- Cl₄Cs₂F₂Mn in I4/mmm: r²SCAN+rVV10 energy of formation -2.24 eV/atom
- 1:2 ordered perovskite barium magnesium tantalate: PBE energy of formation -3.01 eV/atom
- MgNY₃ in R3̄c: r²SCAN wavelength (dip in reflectance) 570 nm, reflectance (dip in reflectance) 42 %
- CdIn₂Se₄ (cadmium indium selenide) in I4̄2m, at 300 K: r²SCAN+rVV10 lattice thermal conductivity (a) 4.8 W/(m K), lattice thermal conductivity (b) 4.8 W/(m K), lattice thermal conductivity (c) 3.3 W/(m K)